First-principles data

At the PET-MAD-S 1.6 (machine-learned potential) level, intermetallic CdAg3 (I4/mmm) shows a volume of the conventional unit cell of 144.6 Å³, a number of atoms in the cell of 8 and a volume per atom of 18.08 Å³. According to r2SCAN, Heusler SnNiCu2 has a unit-cell volume of 216.5 Å³, a number of atoms in the cell of 16 and a volume per atom of 13.53 Å³. At the PBEsol level, phenacite-type Zn2GeO4 shows a unit cell volume (hexagonal axes) of 1675 Å³, a number of atoms in the cell of 126 and a volume per atom of 13.30 Å³. According to MACE-MPA-0 (machine-learned potential), the iron cobalt boride Fe3CoB2 (Fmm2) has a unit cell volume of 213.8 Å³ and a number of atoms in the cell of 24. At the PET-OMAD-S (machine-learned potential) level, Cs2TeSe2 (Cmc21) shows a unit-cell volume of 726.5 Å³ and a number of formula units Z of 4. At the r2SCAN level, Ca7Nb8O24 (Pm) shows a conventional cell volume of 484.0 Å³ and a number of formula units Z of 1. At the SevenNet-0 (machine-learned potential) level, the lithium strontium copper chloride LiSrCuCl6 (P312) shows a conventional cell volume (9 atoms) of 222.1 Å³. At the HSE06 level, rutile GeO2 (P42/mnm) shows a unit-cell volume (6 atoms) of 55.62 Å³.